Task: estimate the r2SCAN result for Zr<sub>5</sub>Pb<sub>3</sub>Si [P6<sub>3</sub>/mcm].
Answer: reflectance dip wavelength 430 nm and reflectivity at the bottom of the spectral dip 44 %

Task: estimate the r2SCAN result for Sr<sub>2</sub>YAg<sub>5</sub>S<sub>6</sub> [C2/m].
Answer: V<sub>zz</sub>(Sr) -1.43 ×10²¹ V/m², Sr quadrupolar asymmetry parameter η<sub>Q</sub> 0.82, magnitude of e²qQ/h at the Sr site 10.5 MHz, frequency of the uppermost Sr NQR line 1.66 MHz, V<sub>zz</sub>(Y) 2.50 ×10²¹ V/m² and Y quadrupolar asymmetry parameter η<sub>Q</sub> 0.19

Q: What does r2SCAN+rVV10 give for rhombohedral Y<sub>6</sub>WO<sub>12</sub>(11-20) with a hexagonal Pd<sub>2</sub>Si(0001) overlayer?
A: The minimum distance across the interface d<sub>min</sub> is 1.69 angstrom and the interfacial dipole is 2.37 eV.

Q: What does r2SCAN+rVV10 give for glassy 36.4Al<sub>2</sub>O<sub>3</sub>·45SiO<sub>2</sub>·11.6P<sub>2</sub>O<sub>5</sub>·7Li<sub>2</sub>O (remark: a learned potential made the glass; this method failed its lab check; its conductivities tend to be low)?
A: The Allen-Feldman thermal conductivity at 600 K is 1.16 W m⁻¹ K⁻¹.

Task: estimate the r2SCAN with HSE06 band edges result for substitutional aluminum on the zinc site (Al<sub>Zn</sub>) in BaZn<sub>2</sub>(AsO<sub>4</sub>)<sub>2</sub> [P2<sub>1</sub>/c] (4e site at (0.08, 0.69, 0.06), most favorable growth conditions for the defect).
Answer: formation energy in the +1 charge state with the Fermi level at the valence band maximum -2.93 eV and formation energy in the -1 charge state with the Fermi level at the valence band maximum 5.55 eV

Task: estimate the r2SCAN result for Pd<sub>3</sub>AgAu [C2/m].
Answer: Pd–Ag nearest-neighbor distance 2.77 angstrom, Pd–Pd nearest-neighbor distance 2.77 angstrom and Pd–Au nearest-neighbor distance 2.80 angstrom

Q: What does HSE06 give for GeTaTe<sub>6</sub> [C2/m]?
A: The computed E<sub>g</sub>^SOC is 0.00 eV.

Task: estimate the r2SCAN result for Cu<sub>2</sub>AuF<sub>6</sub> [C2/c].
Answer: E_above_hull 116 meV/atom, cohesion energy 3.29 eV atom⁻¹, crystallographic density D<sub>x</sub> 5.72 g cm⁻³ and energy of formation including the spin-orbit interaction -1.463 eV atom⁻¹

Q: What does r2SCAN give for CuAuSb [F-43m]?
A: The number of 5p electrons per antimony atom in filled states is 3.6 and the band center ε_5p − E<sub>F</sub> of occupied Sb states is -3.78 eV.

Task: estimate the r2SCAN result for Nb3Mo3SnSi [R3].
Answer: optical dielectric constant (real part, 633 nm) 7.3 and dielectric loss factor ε″ at 633 nm wavelength 34

Q: What does PBEsol + spin-orbit coupling give for Y<sub>3</sub>Ir<sub>2</sub>In<sub>3</sub> [P-62m]?
A: The a-axis plasma energy is 2.8 eV and the c-axis plasma frequency is 4.4 eV.

Experimentally, FeGe2 (I4/mcm) has a density of 7.7 g/cm³ (tetragonal).
Task: estimate the PBEsol result for CuAl2-type FeGe<sub>2</sub>.
Answer: crystallographic density D<sub>x</sub> 8.10 g cm⁻³, energy relative to competing phases 23 meV/atom and density of states at the Fermi level 0.32 per eV per atom